Calculations on Mn3Si2Se6 [P-31c] with r2SCAN yield a unit-cell volume of 494.8 Å³ and a number of formula units Z of 2.

With r²SCAN+rVV10, we obtain for RbLiB2Br8 [R-3] a unit-cell volume (hexagonal axes) of 954.4 Å³ and a number of formula units Z of 3.

Calculations on RbAg3Cu4Al8Te16 [I-4] with HSEsol yield a unit-cell volume (Z = 2) of 1877 Å³ and a volume per atom of 29.33 Å³.

With PBEsol, we obtain for CaLaPt2Ni6B2 [P6/mmm] a unit-cell volume of 158.7 Å³ and a number of atoms in the cell of 12.

With r2SCAN, we obtain for YCuPO [P4/nmm] a unit-cell volume (Z = 2) of 122.2 Å³.

With r2SCAN, we obtain for InAu2AsS4 [P1] a unit-cell volume (Z = 1) of 210.1 Å³.

With r²SCAN+D3(BJ), we obtain for Ga2InB3N6 [P-62m] a unit-cell volume of 160.8 Å³ and a number of formula units Z of 1.

Calculations on Be2Sn2PAs3 [C2] with HSE06 yield a unit-cell volume of 343.6 Å³ and a number of formula units Z of 2.